## ordered Mg₀.₆Cd₀.₄Se (I4̄m2)
HSE06 results
p-type Fermi surface complexity factor calculated with the HSE06 hybrid functional: 0.9
minimum effective mass of holes over all directions at the HSE06 level: 0.88 m0
HSE06-calculated hole mass mh along the highest-mass direction: 7.17 m0
min[E_VB1(k) − E_VB2(k)] for the top two valence bands near the VBM (HSE06): 0.08 eV
assured HSE06 complexity factor for holes: 0.9
assured hole DOS mass mdh calculated with the HSE06 hybrid functional: 1.15 m0

## Ba2Zn3As2O2 (I4/mmm)
HSE06 results
p-type Fermi surface complexity factor calculated with the HSE06 hybrid functional: 1.3
minimum effective mass of holes over all directions at the HSE06 level: 0.30 m0
HSE06-calculated hole mass mh along the highest-mass direction: 3.20 m0
min[E_VB1(k) − E_VB2(k)] for the top two valence bands near the VBM (HSE06): 0.20 eV
assured HSE06 complexity factor for holes: 1.3
assured hole DOS mass mdh calculated with the HSE06 hybrid functional: 0.53 m0

## kesterite ZnAg₂GeS₄
HSE06 results
p-type Fermi surface complexity factor calculated with the HSE06 hybrid functional: 1.4
minimum effective mass of holes over all directions at the HSE06 level: 0.79 m0
HSE06-calculated hole mass mh along the highest-mass direction: 1.18 m0
min[E_VB1(k) − E_VB2(k)] for the top two valence bands near the VBM (HSE06): 0.16 eV
assured HSE06 complexity factor for holes: 1.4
assured hole DOS mass mdh calculated with the HSE06 hybrid functional: 1.30 m0